{"formula": "Ba₂LaMoO₆", "sg": "P2₁/c", "xc": "DFT-HSE06", "calculated lowest direct bandgap [eV]": 1.32}
{"formula": "Ba₃Ir₂O₉", "sg": "R3̄c", "xc": "DFT-r2SCAN", "calculated lowest direct bandgap [eV]": 1.14, "bandgap calculated with spin–orbit coupling (SOC) [eV]": 0.93}
{"formula": "CuAu-ordered InAlAs₂", "sg": "P4̄m2", "xc": "GW (G0W0 from r²SCAN)", "calculated lowest direct bandgap [eV]": 1.72, "quasiparticle renormalization factor Z at the VBM": 0.77, "quasi-particle pole strength at the conduction band bottom": 0.79, "bandgap calculated with spin–orbit coupling (SOC) [eV]": 1.62, "calculated direct band gap with SOC [eV]": 1.62}
{"formula": "chalcopyrite CuGaSe2", "sg": "I-42d", "case": "on the r2SCAN structure", "experiment": "band gap = 1.73 eV (chalcopyrite, low temperature)", "xc": "B3LYP", "calculated lowest direct bandgap [eV]": 1.55}
{"formula": "Li₄MgN₃H₃", "sg": "Imm2", "xc": "DFT-HSE06", "calculated lowest direct bandgap [eV]": 4.07, "bandgap calculated with spin–orbit coupling (SOC) [eV]": 4.07}
{"formula": "Ag₂PbCl₄", "sg": "C2/m", "xc": "r²SCAN+rVV10", "calculated lowest direct bandgap [eV]": 3.18, "bandgap calculated with spin–orbit coupling (SOC) [eV]": 2.77}
{"formula": "antifluorite potassium sulfide", "case": "on the r2SCAN+rVV10 structure", "xc": "GLLB-SC", "calculated lowest direct bandgap [eV]": 6.26}
{"formula": "C₁₄H₁₀CdN₆S₂", "sg": "P1̄", "xc": "DFT-HSE06", "calculated lowest direct bandgap [eV]": 2.88, "bandgap calculated with spin–orbit coupling (SOC) [eV]": 2.81}
{"formula": "Na₄CdOF₄", "sg": "P4/nmm", "xc": "DFT-HSE06", "calculated lowest direct bandgap [eV]": 3.70, "bandgap calculated with spin–orbit coupling (SOC) [eV]": 1.90}
{"formula": "NaEuCr₂O₈", "sg": "I4̄m2", "xc": "DFT-HSE06", "calculated lowest direct bandgap [eV]": 3.17}
{"formula": "CuAs2O6", "sg": "C2/m", "xc": "r²SCAN+U", "calculated lowest direct bandgap [eV]": 2.04, "bandgap calculated with spin–orbit coupling (SOC) [eV]": 2.02}
{"formula": "YRhO3", "sg": "C2/c", "xc": "DFT-HSE06", "calculated lowest direct bandgap [eV]": 2.62, "bandgap calculated with spin–orbit coupling (SOC) [eV]": 2.61}
{"formula": "GaOF", "sg": "Pnma", "xc": "DFT-HSE06", "calculated lowest direct bandgap [eV]": 4.72}
{"formula": "Fr2TlF3", "sg": "Cmcm", "xc": "DFT-r2SCAN", "calculated lowest direct bandgap [eV]": 3.15, "bandgap calculated with spin–orbit coupling (SOC) [eV]": 2.89, "calculated direct band gap with SOC [eV]": 2.98}
{"formula": "NaSmTiO4", "sg": "P4/nmm", "xc": "DFT-HSE06", "remark": "4f levels left out", "calculated lowest direct bandgap [eV]": 4.28}
{"formula": "Y3NbO7", "sg": "C2221", "xc": "DFT-HSE06", "calculated lowest direct bandgap [eV]": 4.74, "bandgap calculated with spin–orbit coupling (SOC) [eV]": 4.52, "D_calc [g/cm^3]": 5.38, "energy above the lowest-energy combination of other phases [meV atom⁻¹]": 5}
{"formula": "RbAmO2", "sg": "R-3m", "xc": "DFT-r2SCAN", "calculated lowest direct bandgap [eV]": 0.55, "bandgap calculated with spin–orbit coupling (SOC) [eV]": 0.00}
{"formula": "Ca₃Hf₂O₇", "sg": "Ccce", "xc": "DFT-HSE06", "calculated lowest direct bandgap [eV]": 5.61}
{"formula": "ScGa₃N₄", "sg": "Cm", "xc": "DFT-HSE06", "calculated lowest direct bandgap [eV]": 3.46, "bandgap calculated with spin–orbit coupling (SOC) [eV]": 3.40, "D_calc [g/cm^3]": 5.31, "energy above the lowest-energy combination of other phases [meV atom⁻¹]": 133}
{"formula": "Ba2AlCr2F11", "sg": "P32", "xc": "DFT-HSE06", "calculated lowest direct bandgap [eV]": 4.79}
{"formula": "samarium metaphosphate (SmP₃O₉)", "sg": "C222₁", "xc": "DFT-HSE06", "remark": "4f levels left out", "calculated lowest direct bandgap [eV]": 7.58}
{"formula": "Sr₄Hf₃O₁₀", "sg": "Cmce", "xc": "r²SCANh", "calculated lowest direct bandgap [eV]": 5.33, "D_calc [g/cm^3]": 6.535, "energy above the lowest-energy combination of other phases [meV atom⁻¹]": 183}
{"formula": "PtSnO₄", "sg": "C2/m", "xc": "DFT-HSE06", "calculated lowest direct bandgap [eV]": 3.14}
{"formula": "alpha-lithium zinc phosphate", "xc": "BLYP", "calculated lowest direct bandgap [eV]": 4.17}